half-Heusler TiPtGe
functional: PBEsol
Poisson's ratio ν_H in the Hill approximation: 0.331
aggregate compressional wave velocity V_P: 5.005 km/s
transverse wave speed c_T in a polycrystalline solid: 2.518 km/s
Θ_D (elastic): 325.2 K